Au4 Cu1 La1 Mg2 (space group R-3m, No. 166)
functional: r²SCAN
electrons per atom (filled shells, Au 5d): 9.7
band centre from the Fermi level (filled shells, Au 5d): -4.98 eV

TeO3 (space group Pnma)
functional: r²SCAN
electron mass (along b): 0.61 m_e
electron mass (along a): 0.66 m_e
electron mass (along c): 0.73 m_e